With LDA, we obtain for PtRh3 (Cmmm) a cell volume per atom of 13.7 A^3/atom.